We ran DFT (r2SCAN) on the calcium tin nitride Ca4Sn2N [I41/amd, #141] and found that its formation energy per atom is -0.86 eV per atom. We ran r2SCAN+rVV10 on the cesium copper americium chloride Cs2CuAmCl6 [Fm-3m, #225] and found that its formation energy per atom is -2.06 eV per atom. We ran DFT (r2SCAN) on Zr3Rh2PdZnAl2 [Amm2] and found that its formation energy per atom is -0.82 eV per atom. When strontium superoxide (SrO4) [C2/c, #15] is calculated with DFT (r2SCAN), the formation energy per atom is -1.13 eV per atom. When the hafnium tin sulfide HfSnS4 [C2/m, #12] is calculated with r2SCAN+D3(BJ), the formation energy per atom is -1.18 eV per atom. We ran DFT (r2SCAN) on Cu3Mn3S8 [R-3m] and found that its formation energy per atom is -0.63 eV per atom. We ran r2SCAN+U on CaFe3Si4O12 [C2, #5] and found that its formation energy per atom is -2.70 eV per atom. We ran DFT (r2SCAN) on Nb4AuC2S [P-6m2, #187] and found that its formation energy per atom is -0.72 eV per atom. We ran r2SCAN+rVV10 on SrC3 [C2/m] and found that its formation energy per atom is -0.14 eV per atom. We ran r2SCAN+U on the actinium plutonium oxide Ac3PuO7 [Cmcm, #63] and found that its formation energy per atom is -3.61 eV per atom. We ran rev-vdW-DF2 on Sr2Bi2O5 [Pnma] and found that its formation energy per atom is -2.10 eV per atom. When the cesium cerium plutonium selenide Cs2Ce2PuSe6 [C2/m, #12] is calculated with r2SCAN+rVV10, the formation energy per atom is -1.90 eV per atom. When SrSbBiO6 [P312, #149] is calculated with DFT (PBEsol), the formation energy per atom is -1.74 eV per atom. We ran DFT (r2SCAN) on BiSb3S3Te3 [Pm, #6] (remark: doubtful: it includes the strain energy of another functional's geometry) and found that its formation energy per atom is -0.20 eV per atom. We ran hybrid DFT (HSE06) on the cesium scandium sulfide CsScS2 [C2/c, #15] and found that its formation energy per atom is -1.79 eV per atom. We ran r2SCAN+rVV10 on the sodium yttrium protactinium selenide Na3YPa2Se6 [C2/m, #12] and found that its formation energy per atom is -1.64 eV per atom.